HSE gives O incorporated on the S sublattice next to W incorporated on the Mo sublattice in 2H-MoS$_2$ (space group P6$_3$/mmc) a pairing energy for (O$_{S}$-W$_{Mo}$)$^{0}$ from O$_{S}^{0}$ + W$_{Mo}^{0}$ (positive if bound) of 0.07 eV.
r2SCAN+rVV10 predicts that Cs$_2$TiS$_3$ (space group Cmcm) has a calculated band-gap energy of 1.53 eV.
r2SCAN+U gives BaMn$_2$O$_3$(010) (space group Immm) (outermost layer BaMn$_2$O$_3$, subsurface BaMn$_2$O$_3$) an outward displacement of the outermost Ba atoms relative to the slab centre of -0.11 Å and an outward displacement of the outermost Mn atoms relative to the slab centre of -0.04 Å.
HSE gives Zn5Se4Te (space group I-4m2) an a-axis lattice constant of 4.100 Å, a c lattice constant of 28.88 Å, a theoretical density of 5.270 g/cm³, a mean NN distance of 2.495 Å, a shortest bond length from Te to its first coordination sphere of 2.615 Å and a longest Te–neighbour distance in the first coordination sphere of 2.615 Å.
MACE-MPA-0 (machine-learned potential) gives Nb$_2$Ni (space group I4/mcm) (biaxially strained by +2.4% in the (100) plane, cell otherwise fixed) an E(ε) − E(0) of 22.73 meV atom⁻¹ and a mean biaxial stress (tension positive) of 9.055 GPa.
r2SCAN+rVV10 predicts that Rb3LaAc2Se6 (space group C2/m) has a Rb 4p PDOS per atom integrated over occupied states of 6.0, an occupied Rb 4p band center relative to the valence band maximum of -9.96 eV, a La 5d PDOS per atom integrated over occupied states of 1.7, a La 4f PDOS per atom integrated over occupied states of 0.2, an occupied La 4f band center relative to the valence band maximum of -0.48 eV and an Ac 6d PDOS per atom integrated over occupied states of 1.8.
r2SCAN+rVV10 predicts that La4BiSbS2 (space group P2/m) has a worst-axis ρ$_{0λ}$ of 27.5 ×10⁻¹⁶ Ω m².
r²SCAN gives Ba2(C3O3N3)(OCN) (space group P-1) a single-crystal elastic constant C11 of 108 GPa, a single-crystal elastic constant C12 of 38.1 GPa, a single-crystal elastic constant C13 of 30.1 GPa, a single-crystal elastic constant C22 of 111 GPa, a single-crystal elastic constant C23 of 29.1 GPa and a single-crystal elastic constant C33 of 51.5 GPa.
mBEEF gives Al3B4P5As2 (space group Imm2) a calculated band-gap energy of 0.22 eV.
HSE06 + SOC predicts that ordered Mg$_{0.2}$Cd$_{0.8}$O (space group I4/m) has an intrinsic electron or hole concentration at 900 K of 3e+16 cm⁻³.
r2SCAN0 predicts that Cs3ReO5 (space group P212121) has a static dielectric constant of 7.2.
r2SCAN with HSE06 band edges predicts that O incorporated on the P sublattice in ordered Cd$_{0.5}$Zn$_{0.5}$GeP$_2$ (space group I$\bar{4}$) (defect formation energy minimized over growth conditions) has a midgap formation energy of 2.01 eV.
r2SCAN+U+rVV10 gives MnMoTeO$_6$ (space group P2$_1$2$_1$2) an E$_{exfol}$ of 33.9 meV/Å^2.
r²SCAN predicts that Cs2LiAsO4 (space group Cmc21) (at 300 K) has a frequency at which the normalised accumulated lattice thermal conductivity reaches 50% of 32 cm^-1 and a frequency at which the normalised accumulated lattice thermal conductivity reaches 90% of 119 cm^-1.
r²SCAN predicts that WMoO6 (space group Amm2) (remark: without LO-TO splitting) has a highest-frequency Γ mode without LO–TO splitting of 985 cm^-1.
PET-OMat-S (machine-learned potential) predicts that VSn (space group R$\bar{3}$m) (in the SiSn lattice) has a wavenumber of the lowest-lying optical phonon at the Brillouin zone centre (negative if imaginary) of -113.0 cm^-1.
r2SCAN+rVV10 with HSE06 band edges predicts that ZrSe$_2$(0001) (P$\bar{3}$m1)/DyCl$_3$(021) (Cmcm) (remark: 4f levels left out) has a valence band offset E$_v$(film) − E$_v$(substrate) of 2.56 eV and a conduction band offset E$_c$(film) − E$_c$(substrate) of -1.38 eV.
r²SCAN predicts that Ta$_2$SiC (space group P6$_3$/mmc) has an intrinsic resistivity at 300 K of 18.6 μΩ cm.
r²SCAN gives Mn17Si2C4 (space group P21/m) a single-crystal elastic constant C46 of -10.8 GPa.
r²SCAN gives MgHf2Rh4Zn (space group R-3m) a D(E$_F$) with spin-orbit interaction of 0.16 per eV per atom and a cohesive energy E$_c$ including the spin-orbit interaction of 5.44 eV atom⁻¹.
In the lab, unstrained Y2C (anti-CdCl2 type, R-3m) shows a = 3.617, c = 17.96 Å. r²SCAN predicts that Y$_2$C electride ((10$\bar{1}$0)-plane biaxial strain: +0.75%) has a c lattice constant of 18.50 Å, a theoretical density of 4.486 g/cm³, a mean NN distance of 2.483 Å, a shortest bond length from C to its first coordination sphere of 2.483 Å, a longest C–neighbour distance in the first coordination sphere of 2.496 Å and a strain component in the direction normal to (10$\bar{1}$0) of -0.344 %.
r²SCAN predicts that Y$_3$In$_2$Al$_2$ (space group C2/m) has an Y 4d partial density of states at the Fermi level per eV per Y atom of 1.01, an In 5s partial density of states at the Fermi level per eV per In atom of 0.024, an In 5p partial density of states at the Fermi level per eV per In atom of 0.33 and an Al 3p partial density of states at the Fermi level per eV per Al atom of 0.32.
r²SCAN predicts that ordered Ta$_{0.7}$Nb$_{0.3}$ (space group P2$_1$/m) has an average Bader volume per Ta atom of 18.4 Å^3 and an average Bader volume per Nb atom of 17.1 Å^3.
r2SCAN+rVV10 gives RbPbPaS4 (space group Imma) a shortest Pa–S bond length of 2.58 Å, a shortest Pb–S bond length of 2.92 Å and a shortest Rb–S bond length of 3.17 Å.
r²SCAN predicts that gadolinium-155 Mössbauer spectra of GdYPt$_4$Sn$_2$ (space group P$\bar{6}$m2) has an isomer shift δ at the Gd site referred to a source embedded in SmPd$_3$ of 0.37 mm/s, a quadrupole coupling eQV_zz at the Gd site of -3.35 mm/s, a main component V$_{zz}$ of the EFG tensor at Gd of -7.61 ×10²¹ V/m² and an EFG asymmetry (Gd) of 0.00.
r²SCAN predicts that YbCoH$_3$ (space group Pm$\bar{3}$m) has a main component V$_{zz}$ of the EFG tensor at Yb of 0.00 ×10²¹ V/m², a main component V$_{zz}$ of the EFG tensor at Co of 0.00 ×10²¹ V/m², a main component V$_{zz}$ of the EFG tensor at H of 0.68 ×10²¹ V/m², an EFG asymmetry (H) of 0.00, a size of the H NMR quadrupolar coupling C$_Q$ of 0.047 MHz and a highest H NQR frequency of 0.035 MHz.
r²SCAN predicts that Sc4Rh5In (space group P4/mmm) has a cell volume per atom of 16.5 Å^3/atom.
r2SCAN+rVV10 gives BaZn$_2$As$_2$ (space group Fddd) (temp. 300 K) a frequency ω at which the normalized cumulative κ$_L$ of 100 nm grains reaches 50% of 44 cm^-1 and a frequency ω at which the normalized cumulative κ$_L$ of 100 nm grains reaches 90% of 114 cm^-1.
r2SCAN+rVV10 gives Cs2Cr2USe6 (space group #12) (at 600 K) a frequency ω at which the normalized cumulative κ$_L$ of 100 nm grains reaches 50% of 35 cm^-1 and a frequency ω at which the normalized cumulative κ$_L$ of 100 nm grains reaches 90% of 113 cm^-1.
r²SCAN gives Pd$_5$Au$_5$Zn$_2$ (space group C2/m) a Pd 4d partial density of states at the Fermi level per eV per Pd atom of 0.27, an Au 5d partial density of states at the Fermi level per eV per Au atom of 0.11 and a Zn 3d partial density of states at the Fermi level per eV per Zn atom of 0.005.
r²SCAN predicts that Ba$_5$Bi$_5$O$_{13}$ (space group C2) has a theoretical density of 7.65 g/cm³.
r2SCAN+rVV10 gives LiBi$_3$S$_5$ (space group P$\bar{1}$) an elastic shear modulus of 22 GPa and a Young's modulus of elasticity of 55 GPa.